Tl3SbS3 (#160), V(S); HSE (remark: further charges may be stable); transition level above valence band (+2/+1): 0.88 eV; transition level below conduction band (+2/+1): 1.05 eV; transition level above valence band (+1/0): 1.04 eV; transition level below conduction band (+1/0): 0.89 eV
4H-SiC, H(i)–H(i) center; r²SCAN; transition level above valence band (+2/0): 0.40 eV; transition level above valence band (0/-2): 2.34 eV
ZrCuKS3 (#63), Mg(Cu); r2SCAN with HSE06 band edges; transition level above valence band (+1/0): 1.47 eV; transition level below conduction band (+1/0): 0.02 eV
orthorhombic CaGe2O5, Ca(Ge), 4h site at (0.11, 0.65, 0.5); r2SCAN with HSE06 band edges (remark: further charges may be stable); transition level above valence band (-1/-2): 2.51 eV; transition level below conduction band (-1/-2): 2.37 eV